Computed values

| Crystal | Symmetry | Case | Theory | Remark | Result |
|---|---|---|---|---|---|
| polar orthorhombic hafnium dioxide | #29 | In(i) diffusion, triply positive | hybrid DFT (HSE06) | r2SCAN's barrier changed by +0.53 eV from the smaller supercell to the larger, so it may not be converged in the cell's size | [0 0 1] migration barrier 2.29 eV |
| tetragonal strontium titanium oxide | - | Be(i) diffusion, doubly positive | DFT (r2SCAN) | this method missed its lab check | 3D migration barrier 1.28 eV |
| gallium(III) phosphide | - | Pd(i) diffusion, net charge 0 | RPA+ on HSE06's orbitals | - | 3D migration barrier 0.38 eV |